Computed values

- HO-Si(O)-S-Si-OH dimer structure (ε = +0.5%): DFT-PBE strain and steric energy 0.59 eV per dimer, ionisation energy 5.68 eV
- HO–Si(NH)–O–Si–H dimers at +1.5% strain: DFT-PBE strain and steric energy 0.62 eV per dimer, ionisation energy 3.85 eV
- H3C–Si(NH)–Si–OH dimers at +1.5% strain: DFT-PBE strain and steric energy 1.21 eV per dimer, ionisation energy 3.70 eV
- H–Si(O)–NH–Si(O)–F dimers at −1% strain: DFT-PBE strain and steric energy 1.58 eV per dimer, ionisation energy 4.73 eV